First-principles data

We ran r²SCAN on Be₂VN₃ (beryllium vanadium nitride) [Pna2₁] and found that its net moment is 0.00 μB/formula unit.

When SrMg3Pt2Ga2 [P3m1] is calculated with r²SCAN, the total spin moment is 0.00 μB/formula unit.

When Cs2RhF5 [P4/mmm] is calculated with HSE06, the total spin moment is 0.00 μB per formula unit.

We ran r2SCAN+rVV10 on the Ru-Pt compound Ru₂Pt [P6₃/mmc] and found that its total magnetic moment is 0.00 μB per formula unit.

When MnIrCl6 [C2] is calculated with r²SCAN (remark: the magnetic order is undecided), the magnetic moment is 4.0 μB per formula unit.

When SrI₂ (strontium iodide) [Pca2₁] is calculated with r2SCAN+rVV10, the total spin moment per formula unit is 0.00 μB.

We ran r²SCAN on the U-Ni-Ga compound UNiGa [P-62m] and found that its magnetic moment is 0.00 μB/formula unit.

When Heusler Ni₂MnSb is calculated with PBEsol (remark: the magnetic order is undecided), the total magnetic moment per formula unit is 3.87 μB.

We ran HSE06 on gamma-Li₃PS₄ and found that its total magnetic moment is 0.00 μB/formula unit.

When PtTe₃ (platinum telluride) [Ia-3d] is calculated with r2SCAN+rVV10, the net magnetic moment is 0.00 μB per formula unit.

We ran PBE on MnFe₂O₄ (manganese iron oxide) [Fd-3m] and found that its total spin moment is 7.00 μB per formula unit.

We ran HSE03 on BaCoTaO₅ (barium cobalt tantalum oxide) [C2/c] (remark: other calculations of this phase find no net moment) and found that its magnetic moment is 4.0 μB per formula unit.